Q: What does r2SCAN+U give for KLiNp₂Br₈ [P-1]?
A: The magnetic moment per formula unit is 8.00 μB.